| crystal | symmetry | case | theory | electronic heat capacity coefficient γ [mJ/(mol K²)] |
|---|---|---|---|---|
| tetragonal RuPtW | #129 | on the lattice of WPtCu | PBEsol+DMFT | 6.045 |
| tetragonal PtFeSc2 | #123 | (110) surface plane, 9.0 Å film | PBEsol+DMFT | 58.24 |
| Ag2CdVTe4 | I-42m | - | PBEsol+DMFT | 31.520 |
| rocksalt CrC | - | -0.8% biaxial strain in the (110) plane | PBEsol+DMFT | 9.696 |
| trigonal Ru3Ge2 | #164 | - | PBEsol+DMFT | 18.830 |
| hexagonal NiZrGe | #186 | - | PBEsol+DMFT | 2.286 |
| La4CuO7 | C2/m | at 10 GPa | PBEsol+DMFT | 2.42 |
| hexagonal RuGeSi | #189 | - | PBEsol+DMFT | 4.650 |
| monoclinic Ni8In4Co | #12 | - | PBEsol+DMFT | 71.54 |
| tetragonal Ti2CN | #141 | - | PBEsol+DMFT | 3.184 |
| tetragonal Ga2WNb2Ta | #99 | 1 + 1 superlattice | PBEsol+DMFT | 9.534 |
| hexagonal Al6RuSi2 | #189 | (10-10) surface plane, 11.7 Å film | PBEsol+DMFT | 4.806 |